Calculated properties

## orthorhombic CsBeAsO₄ in Pna2₁
r²SCAN results
strongest IR peak position: 848 cm⁻¹
intensity of the strongest IR band: 701 km/mol
infrared intensity sum: 4574 km/mol
frequency of the highest polar LO mode: 1030 cm⁻¹

## szmikite (MnSO₄·H₂O)
r²SCAN+U and HSE06 results
strongest IR peak position: 3352 cm⁻¹
intensity of the strongest IR band: 2448 km/mol
infrared intensity sum: 7714 km/mol
frequency of the highest polar LO mode: 3426 cm⁻¹

## BaCaTi2O6 in Amm2
r²SCAN results
strongest IR peak position: 238 cm⁻¹
intensity of the strongest IR band: 3871 km/mol
infrared intensity sum: 14671 km/mol
frequency of the highest polar LO mode: 823 cm⁻¹

## monoclinic Sr₅Cr₃O₁₂F in P2₁
r²SCAN+U and HSE06 results
strongest IR peak position: 771 cm⁻¹
intensity of the strongest IR band: 2606 km/mol
infrared intensity sum: 12669 km/mol
frequency of the highest polar LO mode: 909 cm⁻¹

## triclinic ZnIn₂Te₃Se in P1
r²SCAN+rVV10 and r²SCAN results
strongest IR peak position: 168 cm⁻¹
intensity of the strongest IR band: 184 km/mol
infrared intensity sum: 1054 km/mol
frequency of the highest polar LO mode: 213 cm⁻¹

## trigonal AgMgRuF₆ in P3̄1c
r²SCAN and HSE06 results
strongest IR peak position: 437 cm⁻¹
intensity of the strongest IR band: 941 km/mol
infrared intensity sum: 2115 km/mol
frequency of the highest polar LO mode: 574 cm⁻¹

## orthorhombic CsNa₃P₄O₁₂·4H₂O in Imm2
r²SCAN results
strongest IR peak position: 3648 cm⁻¹
intensity of the strongest IR band: 2800 km/mol
infrared intensity sum: 18479 km/mol
frequency of the highest polar LO mode: 3672 cm⁻¹

## monoclinic Zn(N₃)₂ in C2
r²SCAN results
strongest IR peak position: 2223 cm⁻¹
intensity of the strongest IR band: 1691 km/mol
infrared intensity sum: 4184 km/mol
frequency of the highest polar LO mode: 2291 cm⁻¹

## orthorhombic RbFe₂S₃ in Cmcm
r²SCAN and HSE06 results
strongest IR peak position: 326 cm⁻¹
intensity of the strongest IR band: 506 km/mol
infrared intensity sum: 921 km/mol
frequency of the highest polar LO mode: 415 cm⁻¹

## CaTi2WO8 in C2/m
r²SCAN results
strongest IR peak position: 181 cm⁻¹
intensity of the strongest IR band: 3809 km/mol
infrared intensity sum: 24170 km/mol
frequency of the highest polar LO mode: 854 cm⁻¹

## trigonal Mg₄Sb₂O₉ in P3̄c1
r²SCAN results
strongest IR peak position: 306 cm⁻¹
intensity of the strongest IR band: 1654 km/mol
infrared intensity sum: 9320 km/mol
frequency of the highest polar LO mode: 752 cm⁻¹

## DyZnPO in R-3m
r²SCAN results
strongest IR peak position: 295 cm⁻¹
intensity of the strongest IR band: 1039 km/mol
infrared intensity sum: 3047 km/mol
frequency of the highest polar LO mode: 568 cm⁻¹